DFT results

Task: estimate the r2SCAN+SOC result for the Ni-Rh-Pt compound NiRh2Pt [No. 123].
Answer: magnetic hardness parameter κ 2.57, theoretical (BH)_max 49 kJ/m³ and spin-only saturation magnetization μ₀M_s 0.49 T

Task: estimate the r2SCAN+SOC result for the Fe-Ni-Pt compound FeNiPt [No. 38].
Answer: magnetic hardness parameter κ 0.58, theoretical (BH)_max 340 kJ/m³ and spin-only saturation magnetization μ₀M_s 1.31 T